compound, symmetry, system, method, remark, result
Ag5RhBr12, "C2/m, no. 12", -, r2SCAN+rVV10, -, avg. Bader charge (Ag) 0.63 e; avg. Bader charge (Rh) 0.74 e; avg. Bader charge (Br) -0.32 e
Sc3Ru2Ir, "P4/mmm, no. 123", -, r²SCAN, -, C11 278 GPa; C12 103 GPa; C13 102 GPa; C33 280 GPa; C44 57.3 GPa; C66 61.4 GPa
ScPd4Pt, "Cmmm, no. 65", -, r²SCAN, -, ΔEf -0.66 eV/atom
La2Ir3RhGe4, P-4m2, at 20 GPa, r²SCAN, -, V/N 16.9 Å³ per atom
Ba4Nb14O23, "Cmmm, no. 65", -, GGA-PBEsol, -, energy of the highest-frequency phonon mode 87 meV
Ti2AlC MAX phase, -, dilute-limit Mo incorporation, r²SCAN, it replaces Ti; with a chemical potential of -0.66 eV for the replaced atom, solution enthalpy referenced to the pure solute element 0.08 eV
V6Cr5Al, "Immm, no. 71", -, r²SCAN, -, bulk modulus B0 126 GPa
Pd12AlSb3, "P4/mmm, no. 123", -, r²SCAN, -, density of states at the Fermi energy 0.47 per eV per atom
Ca2Ni4RhAs3, "P-4m2, no. 115", -, r²SCAN, -, N_3d(EF) of Ca in states/(eV·Ca atom) 0.26; N_3d(EF) of Ni in states/(eV·Ni atom) 0.93; N_4d(EF) of Rh in states/(eV·Rh atom) 1.42; N_4s(EF) of As in states/(eV·As atom) 0.037; N_4p(EF) of As in states/(eV·As atom) 0.42
PdF4(110)/CuInSe2(101), -, -, r2SCAN+rVV10, -, work of interfacial separation 1.89 J m-2; shortest distance across the interface 2.12 angstrom; interface dipole (ID) 3.98 eV
MoGeO2, "R-3m, no. 166", uniaxial [11-20] strain of -1%, HSE12s, doubtful, electronic density of states near the Fermi level (within about 0.2 eV) 0.268 states/eV per atom
FeMo3S8, "Pm, no. 6", "double counting: fixed, bands: r2scan, kelvin: 600", r2SCAN+DMFT at 600 K with a fixed double counting, -, "DMFT magnetic-ion character of the band-edge states (lesser of the two edge values, 0 if there is no gap or a broad band defines it) 0.00 %"